{"formula": "FrHF2", "sg": "I4/mcm", "xc": "r2SCAN shifted to the HSE06 gap", "onset of direct absorption at 1 per μm [eV]": 8.29, "theoretical onset above band gap [eV]": 0.47, "onset of direct absorption at 10 per μm [eV]": 9.28, "direct absorption at 589 nm [per μm]": 0.00, "efficiency of an ideal solar cell 0.5 μm thick by direct absorption [%]": 0.0}
{"formula": "FrCrP2S7", "sg": "C2", "xc": "r2SCAN+rVV10 shifted to the HSE06 gap", "onset of direct absorption at 1 per μm [eV]": 3.16, "theoretical onset above band gap [eV]": 0.06, "onset of direct absorption at 10 per μm [eV]": 3.75, "direct absorption at 589 nm [per μm]": 0.00, "efficiency of an ideal solar cell 0.5 μm thick by direct absorption [%]": 2.9}
{"formula": "Cl3F2Na2Rb3", "sg": "I4/mmm, tetragonal", "xc": "r2SCAN+rVV10 shifted to the HSE06 gap", "onset of direct absorption at 1 per μm [eV]": 6.51, "theoretical onset above band gap [eV]": 0.27, "onset of direct absorption at 10 per μm [eV]": 7.40, "direct absorption at 589 nm [per μm]": 0.00, "efficiency of an ideal solar cell 0.5 μm thick by direct absorption [%]": 0.0}
{"formula": "Cu2Fe2Ge4O13", "sg": "P21/m, monoclinic", "xc": "r2SCAN+U shifted to the HSE06 gap", "onset of direct absorption at 1 per μm [eV]": 3.75, "theoretical onset above band gap [eV]": 0.00, "onset of direct absorption at 10 per μm [eV]": 3.84, "direct absorption at 589 nm [per μm]": 0.00, "efficiency of an ideal solar cell 0.5 μm thick by direct absorption [%]": 0.4}
{"formula": "orthorhombic BaBr2", "sg": "Pnma", "xc": "r2SCAN+rVV10 shifted to the HSE06 gap", "onset of direct absorption at 1 per μm [eV]": 5.90, "theoretical onset above band gap [eV]": 0.56, "onset of direct absorption at 10 per μm [eV]": 6.30, "direct absorption at 589 nm [per μm]": 0.00, "efficiency of an ideal solar cell 0.5 μm thick by direct absorption [%]": 0.0}
{"formula": "nickel tin fluoride NiSn2F6", "sg": "P-3, trigonal", "xc": "r2SCAN+U+rVV10 shifted to the HSE06 gap", "onset of direct absorption at 1 per μm [eV]": 4.82, "theoretical onset above band gap [eV]": 0.11, "onset of direct absorption at 10 per μm [eV]": 4.92, "direct absorption at 589 nm [per μm]": 0.00, "efficiency of an ideal solar cell 0.5 μm thick by direct absorption [%]": 0.0}
{"formula": "BaIn2Se4", "sg": "Cccm", "xc": "r2SCAN+rVV10 shifted to the HSE06 gap", "onset of direct absorption at 1 per μm [eV]": 2.87, "theoretical onset above band gap [eV]": 0.05, "onset of direct absorption at 10 per μm [eV]": 3.43, "direct absorption at 589 nm [per μm]": 0.00, "efficiency of an ideal solar cell 0.5 μm thick by direct absorption [%]": 5.9}
{"formula": "thallium silver lead chloride TlAgPb2Cl6", "sg": "R3, rhombohedral", "xc": "r2SCAN+rVV10 shifted to the HSE06 gap", "onset of direct absorption at 1 per μm [eV]": 4.22, "theoretical onset above band gap [eV]": 0.15, "onset of direct absorption at 10 per μm [eV]": 4.28, "direct absorption at 589 nm [per μm]": 0.00, "efficiency of an ideal solar cell 0.5 μm thick by direct absorption [%]": 0.0}
{"formula": "tantalum(V) fluoride (TaF5)", "sg": "C2/m, monoclinic", "xc": "r2SCAN+rVV10 shifted to the HSE06 gap", "onset of direct absorption at 1 per μm [eV]": 8.22, "theoretical onset above band gap [eV]": 0.39, "onset of direct absorption at 10 per μm [eV]": 8.54, "direct absorption at 589 nm [per μm]": 0.00, "efficiency of an ideal solar cell 0.5 μm thick by direct absorption [%]": 0.0}
{"formula": "NaPdInF6", "sg": "P-31c", "xc": "r2SCAN shifted to the HSE06 gap", "onset of direct absorption at 1 per μm [eV]": 4.75, "theoretical onset above band gap [eV]": 0.52, "onset of direct absorption at 10 per μm [eV]": 6.66, "direct absorption at 589 nm [per μm]": 0.00, "efficiency of an ideal solar cell 0.5 μm thick by direct absorption [%]": 0.0}
{"formula": "Li3TeS3Br", "sg": "R3m", "xc": "r2SCAN shifted to the HSE06 gap", "onset of direct absorption at 1 per μm [eV]": 3.15, "theoretical onset above band gap [eV]": 0.05, "onset of direct absorption at 10 per μm [eV]": 3.81, "direct absorption at 589 nm [per μm]": 0.00, "efficiency of an ideal solar cell 0.5 μm thick by direct absorption [%]": 2.9}
{"formula": "NaCu2(SO4)2(OH)·H2O", "sg": "Cm, monoclinic", "xc": "r2SCAN shifted to the HSE06 gap", "onset of direct absorption at 1 per μm [eV]": 4.27, "theoretical onset above band gap [eV]": 0.06, "onset of direct absorption at 10 per μm [eV]": 4.68, "direct absorption at 589 nm [per μm]": 0.00, "efficiency of an ideal solar cell 0.5 μm thick by direct absorption [%]": 0.0}
{"formula": "C5H9N3O", "sg": "P21/c, monoclinic", "xc": "r2SCAN+rVV10 shifted to the HSE06 gap", "onset of direct absorption at 1 per μm [eV]": 5.49, "theoretical onset above band gap [eV]": 0.01, "onset of direct absorption at 10 per μm [eV]": 5.54, "direct absorption at 589 nm [per μm]": 0.00, "efficiency of an ideal solar cell 0.5 μm thick by direct absorption [%]": 0.0}
{"formula": "CeGe2O8Zr", "sg": "I-4m2, tetragonal", "xc": "r2SCAN shifted to the HSE06 gap", "onset of direct absorption at 1 per μm [eV]": 3.80, "theoretical onset above band gap [eV]": 0.01, "onset of direct absorption at 10 per μm [eV]": 3.93, "direct absorption at 589 nm [per μm]": 0.00, "efficiency of an ideal solar cell 0.5 μm thick by direct absorption [%]": 0.3}
{"formula": "C14H16Cl2PtS2", "sg": "P-1, triclinic", "xc": "r2SCAN+rVV10 shifted to the HSE06 gap", "onset of direct absorption at 1 per μm [eV]": 4.56, "theoretical onset above band gap [eV]": 0.64, "onset of direct absorption at 10 per μm [eV]": 4.77, "direct absorption at 589 nm [per μm]": 0.00, "efficiency of an ideal solar cell 0.5 μm thick by direct absorption [%]": 0.0}
{"formula": "BrI2Nd", "sg": "C2/m, monoclinic", "xc": "r2SCAN+rVV10 shifted to the HSE06 gap", "remark": "4f levels left out", "onset of direct absorption at 1 per μm [eV]": 3.90, "theoretical onset above band gap [eV]": 0.37, "onset of direct absorption at 10 per μm [eV]": 4.13, "direct absorption at 589 nm [per μm]": 0.00, "efficiency of an ideal solar cell 0.5 μm thick by direct absorption [%]": 0.2}
{"formula": "cesium barium plutonium oxide CsBaPuO4", "sg": "I4mm, tetragonal", "xc": "r2SCAN shifted to the HSE06 gap", "onset of direct absorption at 1 per μm [eV]": 3.14, "theoretical onset above band gap [eV]": 0.33, "onset of direct absorption at 10 per μm [eV]": 3.45, "direct absorption at 589 nm [per μm]": 0.00, "efficiency of an ideal solar cell 0.5 μm thick by direct absorption [%]": 2.0}
{"formula": "Rb3PrTb2Se6", "sg": "C2/m", "xc": "r2SCAN+rVV10 shifted to the HSE06 gap", "remark": "4f levels left out", "onset of direct absorption at 1 per μm [eV]": 3.33, "theoretical onset above band gap [eV]": 0.66, "onset of direct absorption at 10 per μm [eV]": 3.44, "direct absorption at 589 nm [per μm]": 0.00, "efficiency of an ideal solar cell 0.5 μm thick by direct absorption [%]": 1.7}
{"formula": "Cu2MgS4Si", "sg": "I-42m, tetragonal", "xc": "r2SCAN shifted to the HSE06 gap", "onset of direct absorption at 1 per μm [eV]": 3.09, "theoretical onset above band gap [eV]": 0.11, "onset of direct absorption at 10 per μm [eV]": 3.87, "direct absorption at 589 nm [per μm]": 0.00, "efficiency of an ideal solar cell 0.5 μm thick by direct absorption [%]": 3.6}
{"formula": "C19H17BrO2", "sg": "P21", "xc": "r2SCAN+rVV10 shifted to the HSE06 gap", "onset of direct absorption at 1 per μm [eV]": 4.18, "theoretical onset above band gap [eV]": 0.04, "onset of direct absorption at 10 per μm [eV]": 4.19, "direct absorption at 589 nm [per μm]": 0.00, "efficiency of an ideal solar cell 0.5 μm thick by direct absorption [%]": 0.0}
{"formula": "Tl2ThF6", "sg": "P-62m", "xc": "r2SCAN shifted to the HSE06 gap", "onset of direct absorption at 1 per μm [eV]": 4.82, "theoretical onset above band gap [eV]": 0.05, "onset of direct absorption at 10 per μm [eV]": 5.26, "direct absorption at 589 nm [per μm]": 0.00, "efficiency of an ideal solar cell 0.5 μm thick by direct absorption [%]": 0.0}
{"formula": "HO8Se2Tl3", "sg": "C2/m, monoclinic", "xc": "r2SCAN shifted to the HSE06 gap", "onset of direct absorption at 1 per μm [eV]": 5.00, "theoretical onset above band gap [eV]": 0.02, "onset of direct absorption at 10 per μm [eV]": 5.22, "direct absorption at 589 nm [per μm]": 0.00, "efficiency of an ideal solar cell 0.5 μm thick by direct absorption [%]": 0.0}
{"formula": "C13H18ClNO2S", "sg": "P-1, triclinic", "xc": "r2SCAN+rVV10 shifted to the HSE06 gap", "onset of direct absorption at 1 per μm [eV]": 5.19, "theoretical onset above band gap [eV]": 0.04, "onset of direct absorption at 10 per μm [eV]": 5.19, "direct absorption at 589 nm [per μm]": 0.00, "efficiency of an ideal solar cell 0.5 μm thick by direct absorption [%]": 0.0}
{"formula": "MnPtTeO6", "sg": "P-31c", "xc": "r2SCAN+U shifted to the HSE06 gap", "onset of direct absorption at 1 per μm [eV]": 3.53, "theoretical onset above band gap [eV]": 0.05, "onset of direct absorption at 10 per μm [eV]": 3.63, "direct absorption at 589 nm [per μm]": 0.00, "efficiency of an ideal solar cell 0.5 μm thick by direct absorption [%]": 1.1}
{"formula": "RbCuFe(PO4)2", "sg": "P21/c", "xc": "r2SCAN+U shifted to the HSE06 gap", "onset of direct absorption at 1 per μm [eV]": 3.85, "theoretical onset above band gap [eV]": 0.01, "onset of direct absorption at 10 per μm [eV]": 4.16, "direct absorption at 589 nm [per μm]": 0.00, "efficiency of an ideal solar cell 0.5 μm thick by direct absorption [%]": 0.1}
{"formula": "B2Na2O7Y2", "sg": "P21/c, monoclinic", "xc": "r2SCAN shifted to the HSE06 gap", "onset of direct absorption at 1 per μm [eV]": 6.45, "theoretical onset above band gap [eV]": 0.27, "onset of direct absorption at 10 per μm [eV]": 7.28, "direct absorption at 589 nm [per μm]": 0.00, "efficiency of an ideal solar cell 0.5 μm thick by direct absorption [%]": 0.0}
{"formula": "potassium tantalum oxide K3TaO4", "sg": "I-42m, tetragonal", "xc": "r2SCAN shifted to the HSE06 gap", "onset of direct absorption at 1 per μm [eV]": 5.75, "theoretical onset above band gap [eV]": 0.77, "onset of direct absorption at 10 per μm [eV]": 7.13, "direct absorption at 589 nm [per μm]": 0.00, "efficiency of an ideal solar cell 0.5 μm thick by direct absorption [%]": 0.0}
{"formula": "hexagonal perovskite Ba8CoNb6O24", "xc": "r2SCAN+U shifted to the HSE06 gap", "onset of direct absorption at 1 per μm [eV]": 3.95, "theoretical onset above band gap [eV]": 0.67, "onset of direct absorption at 10 per μm [eV]": 4.64, "direct absorption at 589 nm [per μm]": 0.00, "efficiency of an ideal solar cell 0.5 μm thick by direct absorption [%]": 0.2}
{"formula": "barium copper tungsten oxide Ba2CuWO6", "sg": "I4/mmm, tetragonal", "xc": "r2SCAN shifted to the HSE06 gap", "onset of direct absorption at 1 per μm [eV]": 3.81, "theoretical onset above band gap [eV]": 0.11, "onset of direct absorption at 10 per μm [eV]": 4.19, "direct absorption at 589 nm [per μm]": 0.00, "efficiency of an ideal solar cell 0.5 μm thick by direct absorption [%]": 0.2}
{"formula": "C16H12Cl3NO3", "sg": "P-1", "xc": "r2SCAN+rVV10 shifted to the HSE06 gap", "onset of direct absorption at 1 per μm [eV]": 3.81, "theoretical onset above band gap [eV]": 0.01, "onset of direct absorption at 10 per μm [eV]": 4.24, "direct absorption at 589 nm [per μm]": 0.00, "efficiency of an ideal solar cell 0.5 μm thick by direct absorption [%]": 0.2}
{"formula": "B6F2Li2O9", "sg": "Cc, monoclinic", "xc": "r2SCAN shifted to the HSE06 gap", "onset of direct absorption at 1 per μm [eV]": 8.68, "theoretical onset above band gap [eV]": 0.57, "onset of direct absorption at 10 per μm [eV]": 8.86, "direct absorption at 589 nm [per μm]": 0.00, "efficiency of an ideal solar cell 0.5 μm thick by direct absorption [%]": 0.0}
{"formula": "GeMg2S4", "sg": "I-42m, tetragonal", "xc": "r2SCAN shifted to the HSE06 gap", "onset of direct absorption at 1 per μm [eV]": 4.43, "theoretical onset above band gap [eV]": 0.38, "onset of direct absorption at 10 per μm [eV]": 4.51, "direct absorption at 589 nm [per μm]": 0.00, "efficiency of an ideal solar cell 0.5 μm thick by direct absorption [%]": 0.0}